First-principles data

C14H8O2 [P21/c] was studied in HSE06+D3, where its calculated smallest direct gap equals 3.501 eV.